Calculated properties

O3PbSn [Pnma] by r²SCAN => formation energy -1.5 eV per atom